UO2(HSO4)2 in P2_1/c, monoclinic
functional: r²SCAN
electrons per atom (filled shells, S 3p): 1.3
band centre from the valence band top (filled shells, S 3p): -6.33 eV
electrons per atom (filled shells, O 2p): 4.7
band centre from the valence band top (filled shells, O 2p): -2.77 eV

BaWO4-II
functional: r²SCAN
rms displacement at 298 K (Ba, a): 0.091 Å
rms displacement at 298 K (Ba, b): 0.093 Å
rms displacement at 298 K (Ba, c): 0.106 Å
rms displacement at 298 K (W, a): 0.073 Å
rms displacement at 298 K (W, b): 0.070 Å
rms displacement at 298 K (W, c): 0.073 Å

CaMg14CrO16 in Pmmm
functional: r²SCAN+U
other spins edge below the valence band top: 4.01 eV
other spins edge above the conduction band bottom: 0.43 eV

Sc3RhAl3Si2 in P-62m, hexagonal
functional: r²SCAN
volume: 17.0 Å³/atom

MgO, S at the O position (S_O)
functional: HSE
remark: further charges may be stable
transition level above valence band (+4/+1): 0.46 eV
transition level below conduction band (+4/+1): 6.08 eV
transition level above valence band (+1/0): 0.65 eV
transition level below conduction band (+1/0): 5.89 eV

InGa4PSb4 in I-4, on the lattice of InAl4PSb4
functional: r²SCAN0
calculated band gap: 1.56 eV

BaZnInSn in R3m, rhombohedral
functional: HSE
remark: doubtful: it includes the strain energy of another functional's geometry
energy of formation: -0.35 eV/atom

IrGeP in Pmn21, electrons
functional: HSE06 + spin-orbit coupling
highest power factor over relaxation time (with a coefficient of at least 100 microvolt per K, 300 K): 8.7 ×10¹⁰ W/(m K² s)

LiNd6O4(BO3)3F2 in C2/c, monoclinic
functional: r²SCAN
mean Bader basin volume (Li): 3.1 Å³
mean Bader basin volume (Nd): 16.5 Å³
mean Bader basin volume (B): 1.5 Å³
mean Bader basin volume (O): 15.1 Å³
mean Bader basin volume (F): 13.4 Å³

cubic Mg3NF3 (100)/hexagonal molybdenum ditelluride (0001)
functional: r²SCAN+rVV10
work of separation: 0.414 J/m²
shortest distance across: 3.25 Å
interface dipole: -0.222 eV

C14H12Cl2N2O in P-1, triclinic
functional: r²SCAN+rVV10
distance to the next valence band: 0.15 eV

ZnGa4Al5 in Pmmm, orthorhombic
functional: r²SCAN
width of hyperbolic range: 0.00 eV
mean interband ε2 from 800 to 2500 nm: 40

Mg4Te3S in Pmm2
functional: r²SCAN+rVV10
electron mass (along c): 0.28 m_e
electron mass (along b): 0.29 m_e
electron mass (along a): 0.31 m_e

FeGaF6 in R-3, rhombohedral, (10-14)-oriented surface, terminated by 2 F, with FeGaF2 beneath, from the bulk band edges
functional: r²SCAN+U
surface ionization energy: 11.40 eV

RuCoAl in Cmcm, orthorhombic, +1.6% biaxial strain in the (001) plane
functional: r²SCAN
lowest optical phonon at the zone centre (negative if imaginary): 31.98 cm⁻¹

CuAu4Zn4 in I4/mmm, tetragonal
functional: r²SCAN
nearest neighbours (Cu–Au): 2.66 Å
nearest neighbours (Au–Zn): 2.69 Å

Li3NbO4 in P2/c, monoclinic, at 300 K
functional: r²SCAN
lattice thermal conductivity within one 100 nm grain (a): 2.7 W/(m K)
lattice thermal conductivity within one 100 nm grain (b): 2.4 W/(m K)
lattice thermal conductivity within one 100 nm grain (c): 3.4 W/(m K)

Na4ReO5 in P-1
functional: r²SCAN shifted to the HSE06 gap
calculated onset above band gap: 0.03 eV
onset of direct absorption at 10 per μm: 1.77 eV
direct absorption at 589 nm: 11 per μm
efficiency of an ideal solar cell 0.5 μm thick by direct absorption: 19.3 %

Mn3RhN antiperovskite, neutral Mn vacancy (V_Mn), Mn-rich
functional: r²SCAN
defect formation energy: 1.66 eV

WMo2Te6 in P3m1, trigonal
functional: HSE06 + spin-orbit coupling
undoped Seebeck coefficient (600 K): 65 μV/K

Sr2PtIrO6 in C2/m, monoclinic, O 1s core-level photoemission
functional: HSE
binding energy from the valence band top: 527.44 eV

Y3FeSe in P2_1/m, monoclinic
functional: r²SCAN
bulk modulus: 54 GPa

TiAuB in Cmcm, orthorhombic
functional: r²SCAN
field gradient Vzz (Ti): 1.41 ×10²¹ V/m²
field gradient's asymmetry (Ti): 0.57
quadrupole coupling size (Ti): 8.41 MHz
highest NQR line (Ti): 1.74 MHz
field gradient Vzz (B): 0.51 ×10²¹ V/m²

SrCdMnF6 in P4_2nm, tetragonal
functional: r²SCAN+U
site moments (Mn): 4.28 μB